According to r²SCAN+rVV10, the (10-11) face of ordered BaTe0.5Se0.5 in R-3m, rhombohedral (terminated by a half layer of Te, with Ba beneath, from the bulk band edges) has a surface electron affinity of 3.11 eV.
At the DFT-HSE06 level, the (110) face of kesterite Cu2BeSnSe4 (Se-terminated, with CuBe beneath, from the bulk band edges) shows a surface electron affinity of 5.01 eV.
At the DFT-HSE06 level, the (110) surface of Ag2HgGeTe4 in I-4 (ending in AgGeTe2 over Te, from the bulk band edges) shows a surface electron affinity of 4.46 eV.
According to DFT-r2SCAN, the (011) surface of GaIrS in Pmn21 (ending in half a plane of Ga over S and Ir, from the bulk band edges) has a surface electron affinity of 4.78 eV.
At the DFT-r2SCAN level, a neutral N-on-C antisite in a sheet of CoC4N2H4Cl2 (26-atom cell) (remark: doubtful) shows an electron affinity of 4.01 eV.
At the DFT-HSE06 level, the (112) face of SrSi(AsO4)2 in C2/m, monoclinic (O-terminated, with O and As beneath, from the bulk band edges) shows a surface electron affinity of 3.93 eV.
At the HSEsol level, the (001) surface of RhAsTe in P213 (6.2 Å film) shows a surface electron affinity of 4.45 eV.
At the DFT-HSE06 level, the (100) face of C2H6K3O8P in P-1, triclinic (H-terminated, with a half layer of O and K beneath, from the bulk band edges) shows a surface electron affinity of -0.73 eV.
According to DFT-r2SCAN, the (112) surface of InAlP2 in P-4m2 (ending in P over InAl, from the bulk band edges) has a surface electron affinity of 3.67 eV.
According to DFT-HSE06, the (10-1) face of LaSe2 (lanthanum diselenide) in P21/c, monoclinic (La-terminated, with Se beneath, from the bulk band edges) has a surface electron affinity of 3.84 eV.
According to PBE0@PBE, the (100) face of K2HOBr in P21/m, monoclinic (slab thickness = 12.6 Å) has a surface electron affinity of 0.56 eV.
At the DFT-HSE06 level, the (100) face of BiTaO4 (bismuth tantalate) in Pnc2, orthorhombic (terminated by a half layer of Bi, with O beneath, from the bulk band edges) shows a surface electron affinity of 1.19 eV.
At the DFT-r2SCAN level, the (11-20) surface of Rb2LiRhBr6 in P-3m1 (7.3 Å film) shows a surface electron affinity of 4.11 eV.
According to DFT-HSE06, the (001) surface of Cu2NiSiO5 in C2/m (ending in O over 2 Cu, from the bulk band edges) has a surface electron affinity of 3.18 eV.
At the r²SCAN+U level, the (001) face of Ga2AlVO6 in C2/c, monoclinic (O-terminated, with 2 O beneath, from the bulk band edges) shows a surface electron affinity of 4.16 eV.
According to HISS, a sheet of ordered AuBr0.5I0.5 (remark: doubtful) has an electron affinity of 2.48 eV.
At the r²SCAN+U+rVV10 level, the (133) surface of CsWCl6 in C2/c (ending in 2 Cl (out of CsWCl6) over CsWCl4 (out of CsWCl6) and CsWCl6, from the bulk band edges) shows a surface electron affinity of 5.46 eV.
At the DFT-PBEsol level, the (010) face of ordered Mg0.4Zn0.6S0.8Se0.2 in Cm, monoclinic (slab thickness = 5.9 Å) shows a surface electron affinity of 3.37 eV.
At the DFT-HSE06 level, a (010) film of Ba3Cu2O5 (about 8 Å thick (on the ordered crystal's own axes), with Ca for the outermost Ba) shows an electron affinity of 3.02 eV.
At the DFT-HSE06 level, the (101) face of Cs2PdI2Br4 in I4/mmm, tetragonal (terminated by a half layer of I, with I beneath, from the bulk band edges) shows a surface electron affinity of 5.13 eV.
According to DFT-PBEsol, the (10-10) face of CsMnBr3 (cesium manganese tribromide) in P63/mmc, hexagonal (slab thickness = 6.5 Å) (remark: not the ground state) has a surface electron affinity of 3.40 eV.
At the DFT-HSE06 level, the (31-2) face of Tb4N2Se3 in C2/m, monoclinic (N-terminated, with Tb4Se3 beneath, from the bulk band edges) (remark: 4f levels left out) shows a surface electron affinity of 2.86 eV.
According to DFT-r2SCAN, the (101) face of Zr2Ni2GaBi in I-42d, tetragonal (Ni-terminated, with ZrBi, Ni and ZrGa beneath, from the bulk band edges) has a surface electron affinity of 3.66 eV.
According to DFT-HSE06, the (100) face of ordered GeTe0.5Se0.5 in Pmc21, orthorhombic (terminated by a half layer of GeTe, with GeSe beneath, from the bulk band edges) has a surface electron affinity of 4.12 eV.
According to DFT-r2SCAN, the (11-20) face of ordered KPbAs0.5Sb0.5 in P3m1, trigonal (slab thickness = 8.8 Å) has a surface electron affinity of 2.37 eV.
According to r²SCAN+U, the (201) face of Mg7NiO8 in P4/mmm, tetragonal (Mg2O2-terminated, with MgNiO2 beneath, from the bulk band edges) has a surface electron affinity of 1.13 eV.
At the DFT-r2SCAN level, the (102) face of AgCuIn2S4 in I-4, tetragonal (AgCuIn2S3-terminated, with S beneath, from the bulk band edges) shows a surface electron affinity of 5.01 eV.
According to r²SCAN+rVV10, the (001) face of Na4TlI5 in Immm, orthorhombic (slab thickness = 11.5 Å) has a surface electron affinity of 1.92 eV.
At the DFT-HSE06 level, the (110) face of n = 2 Ruddlesden–Popper Sr3Ti2O7 (terminated by a half layer of O, with Sr3Ti2O3 beneath, from the bulk band edges) shows a surface electron affinity of 3.30 eV.
According to DFT-HSE06, the (0001) face of ordered W0.75Mo0.25Se2 in P-6m2, hexagonal (Se-terminated, with W, Se, Se, W, Se, Se and Mo beneath, from the bulk band edges) has a surface electron affinity of 3.78 eV.
At the r²SCAN+rVV10 level, the (010) face of ordered Cd0.2Zn0.8Te0.8Se0.2 in Imm2, orthorhombic (Zn-terminated, with Te, Te, Zn and CdSe beneath, from the bulk band edges) shows a surface electron affinity of 3.82 eV.
At the r²SCAN+U level, the (011) face of FeAlF5 in Immm, orthorhombic (F-terminated, with AlF beneath, from the bulk band edges) shows a surface electron affinity of 5.97 eV.